We ran hybrid DFT (HSE06) on trigonal MnCeI6 in P-31m and found that its calculated VBM–CBM gap is 1.50 eV.

When Mg2HfZrN4 in P2/m is calculated with DFT (r2SCAN), the calculated VBM–CBM gap is 1.50 eV.